Computed values

Within r2SCAN, BaRhSn4 in Cmcm, no. 63 is found to have a conventional cell volume of 624.7 Å³ and a number of atoms in the cell of 24.
Within r2SCAN+D4, AgBSSe in I212121, no. 24 is found to have a cell volume V of 276.9 Å³ and a number of atoms in the cell of 16.
Mg6ZnGa in I4/mmm, no. 139 was studied in r2SCAN, where its conventional cell volume (Z = 2) equals 324.7 Å³.
IrAl3 in Cmcm, no. 63 was studied in r2SCAN+SOC, where its cell volume equals 238.5 Å³ and its number of formula units Z equals 4.
BaPdSn3 in Fmm2 was studied in rev-vdW-DF2, where its unit cell volume equals 570.0 Å³ and its number of atoms in the cell equals 20.
Within PBEsol, WAg5Zn4 in P4/mmm is found to have a cell volume (Z = 1) of 152.8 Å³.
LaCoSb2 in P4/nmm was studied in PBEsol, where its unit cell volume equals 187.6 Å³, its number of atoms in the cell equals 8 and its volume per atom equals 23.45 Å³.
Within HSE12, Ni3AgAu2In6 in R-3 is found to have a unit-cell volume (hexagonal axes, 36 atoms) of 711.6 Å³.